Calculated properties

With HSE06, we obtain for a (100) thin film of KNa2VSe4 (thickness: approx. 11 Å, indexing: ordered cell) an ionization potential (IP) of 6.11 eV. With r2SCAN, we obtain for a V_{Ni}× center in Ni2Cu8Au in C2/m, No. 12 (under nickel-rich conditions) an E_f of 1.11 eV. Calculations on CaAl2Si2-type BaMg2As2 in P-3m1 with PBEsol yield a frequency of the lowest Γ-point optical mode (negative values denote imaginary frequencies) of 91.49 cm-1, an average lattice thermal conductivity at 300 K of 6.113 W m⁻¹ K⁻¹, a κ_L perpendicular to c at 300 K of 6.444 W m⁻¹ K⁻¹, a lattice thermal conductivity κ_L along c at 300 K of 5.451 W m⁻¹ K⁻¹ and an isotopically pure lattice thermal conductivity κ_pure at 300 K, averaged over x, y and z of 6.190 W m⁻¹ K⁻¹. Calculations on cinnabar-type HgSe in P3221 (at 300 K) with r2SCAN+rVV10 yield a Λ_median of heat-carrying phonons of 10 nm, a median group speed of heat-conducting phonon modes of 1.1 km/s and a median relaxation time τ of the heat carriers of 8.4 ps. Calculations on Rb5SbO4Cl2 in Amm2, No. 38 with r2SCAN yield a r²SCAN bandgap excluding SOC of 3.60 eV. With HSE06, we obtain for C5H4CuN3O in Pnma, No. 62 a calculated min. direct gap of 2.19 eV and a calculated band gap in the presence of spin-orbit coupling of 2.12 eV. With PET-OMAD-S (machine-learned potential), we obtain for fluorite-type PtSn2 ((110)-plane biaxial strain: -1.2%) a frequency of the lowest Γ-point optical mode (negative values denote imaginary frequencies) of 124.1 cm-1. With r2SCAN+rVV10, we obtain for Cs3La3ZrSe8 in R-3m a 4p orbital population per Se atom (occupied states) of 4.8 and an occupied Se 4p band centre relative to the VBM of -1.28 eV. Calculations on InGa3Te2Se2 in P3m1, No. 156 with r2SCAN+D3(BJ) yield a calculated largest energy gap near the Fermi level of 0.595 eV and a calculated energy separation between the highest filled and lowest empty states of 0.595 eV. Calculations on MgInBr3(101) surface in Pnma, No. 62 (Br-terminated, with In beneath, from the bulk band edges) with r2SCAN+rVV10 yield a surface electron affinity χ of 4.09 eV. Calculations on Ra3In2O5Cl2 in I4/mmm, No. 139 (T = 300 K) with r2SCAN yield a 50% thermal conductivity accumulation frequency of 40 cm-1 and a 90% thermal conductivity accumulation frequency of 260 cm-1. Calculations on LiCu3S3 in R3m, No. 160 with HSE06 yield a calculated band gap of 0.00 eV. Calculations on La2Ag4Zn3 in Fmmm, No. 69 with r2SCAN yield a formation energy of -0.29 eV per atom. Calculations on LaMg3InAs4 in Pnma, No. 62 with r2SCAN+rVV10 yield a crystallographic density D_x of 4.39 g/cc, an E_compound − E_competing phases of 58 meV per atom and an atomization energy per atom of 3.59 eV per atom. Calculations on HfNiZnAl in F-43m, No. 216 with r2SCAN yield a position of the reflectivity dip of 500 nm and a minimum reflectance of the dip of 39 %. With r2SCAN, we obtain for Na2LiAg3C6 in R32, No. 155 a formation energy of 0.33 eV per atom. Calculations on CuAl2Cl8 in P21/c with r2SCAN+U+rVV10 yield a total magnetic moment per atom of 0.09 μB/atom. Calculations on Ba3In2WO9 in P-3m1, No. 164 with r2SCAN yield an E_hull of 8 meV per atom, an atomization energy per atom of 5.57 eV per atom, a crystallographic density D_x of 7.42 g/cc and an energy of formation including the spin-orbit interaction of -2.603 eV per atom. With r2SCAN, we obtain for SrMgIr2O6 in P-31m, No. 162 a total magnetic moment per atom of 0.00 μB/atom. With r2SCAN+rVV10, we obtain for C6H6LiNO4 in P2_1/c, No. 14 an elastic constant C44 of 9.9 GPa, an elastic constant C55 of 13.7 GPa, an elastic constant C66 of 8.3 GPa, an elastic constant C15 of 8.0 GPa, an elastic constant C25 of 3.7 GPa and an elastic constant C35 of 11.2 GPa. With r2SCAN+rVV10, we obtain for Bi3O4 in P222 a largest local moment of 0.10 μ_B. Calculations on N on S's site in Ba3Sb2S7 in C2/c (site 8f at 0.05 0.25 0.18, in the growth that favours it most) with r2SCAN+rVV10 with HSE06 band edges yield a formation energy at the VBM for charge state +1 of 2.19 eV, a formation energy at the VBM for charge state 0 of 3.07 eV and a formation energy at the VBM for charge state -1 of 4.93 eV. With r2SCAN, we obtain for the (111) surface of KSH in P21/m an E_surf of 0.19 J/m². With LDA (VWN), we obtain for Nb2CuAl3 in P63/mmc a D(E) averaged from about 0.4 eV below to about 0.4 eV above E_F of 0.375 states/eV per atom. Calculations on Ba2GeSe4 in P2_1/m, No. 11 with PBEsol yield a frequency of the lowest Γ-point optical mode (negative values denote imaginary frequencies) of 25.73 cm-1. With SevenNet-0 (machine-learned potential), we obtain for La2LuNi9 in R-3m, No. 166 a formation energy of -0.35 eV per atom. Calculations on Mg3Zn3S5Se in P1, No. 1 with SevenNet-l3i5 (machine-learned potential) yield a mean atomic volume of 22.3 Å³ per atom. Calculations on YScGa6 in P-6m2, No. 187 with r2SCAN yield a reflectance at 450 nm of 65 %, a reflectance at 550 nm of 67 %, a reflectance at 633 nm of 65 % and a reflectance at 650 nm of 64 %. Calculations on AuZn3Ga in P2_1, No. 4 with r2SCAN yield an average QTAIM atomic volume of Au of 22.3 Å3, an average QTAIM atomic volume of Zn of 13.9 Å3 and an average QTAIM atomic volume of Ga of 16.2 Å3. With r2SCAN, we obtain for Ag2Mg3Cl8 in C2/m, No. 12 a closest Mg–Cl contact distance of 2.46 Å and a closest Ag–Cl contact distance of 2.58 Å. Calculations on a pair of Ge_Sc and Sc_Ge antisite defects in Sc5Ge3 in P6_3/mcm, No. 193 (charge: 0) with r2SCAN yield an antisite pair formation energy (nearby sites) of 5.25 eV. Calculations on LiPbPO4 in Pna2_1, No. 33 with r2SCAN shifted to the HSE06 gap yield a n_a(589 nm) of 1.86, a refractive index for 589 nm light polarised parallel to the b-axis of 1.87 and a refractive index n_c at 589 nm of 1.87.